Computed values

We ran r²SCAN on F$_7$Na$_3$Yb in #8 and found that its local magnetic moment on Yb is 1.29 μB. When FeNi$_5$ in #65 is calculated with r²SCAN, the local magnetic moment on Fe is 3.14 μB. We ran r²SCAN on Ce2Ni5C3 in P4/mbm and found that its local magnetic moment on Ce is 0.82 μB. When Cr$_2$CuO$_8$W in #65 is calculated with r2SCAN+U, the local magnetic moment on Cu is -0.90 μB, the local magnetic moment on Cr is 2.00 μB and the local magnetic moment on W is 0.08 μB.